r2SCAN+rVV10 gives trigonal ThCu2P2 (0001)/hexagonal cadmium sulfide (10-10) a work of separation of 0.957 J/m², a shortest distance across of 2.29 Å and an interface dipole of -0.800 eV. r2SCAN meta-GGA predicts that YRh3B2 in P6/mmm, hexagonal has a mean phonon frequency (Y) of 131 cm-1, a mean phonon frequency (Rh) of 163 cm-1 and a mean phonon frequency (B) of 431 cm-1. r2SCAN meta-GGA predicts that Ti2V4Si3C3 in C2/c, monoclinic has an interband ε2 (3 eV) of 13 and an interband ε2 (5 eV) of 14. r2SCAN meta-GGA predicts that Mg6Ir11B5 in Pmm2, orthorhombic has a resistivity times mean free path along worst axis of 37.2 ×10⁻¹⁶ Ω m². r2SCAN meta-GGA predicts that a neutral O vacancy (VO) (next to 1 Nb and 2 Ti) in HfNbTi2O8 in Immm, orthorhombic (36-atom supercell, referenced to the pure elements) has a defect formation energy of 6.13 eV. r2SCAN meta-GGA gives a (010) slab of InPd4Sb3 in Imm2, orthorhombic (5.6 Å thick film) a surface energy of 1.10 J/m². r2SCAN shifted to the HSE06 gap predicts that K2Hf(PO4)2 in P-3, trigonal has a refractive index at long wavelengths of 1.58, an electronic permittivity of 2.51, a refractive index at 589 nm of 1.60, a birefringence at long wavelengths of 0.002, a birefringence at 589 nm of 0.002 and a Abbe number of 60. r2SCAN meta-GGA predicts that BaAg2Hg2O4 in P4/nbm has a mean phonon frequency (Ag) of 100 cm-1, a mean phonon frequency (Ba) of 87 cm-1, a mean phonon frequency (Hg) of 94 cm-1 and a mean phonon frequency (O) of 375 cm-1.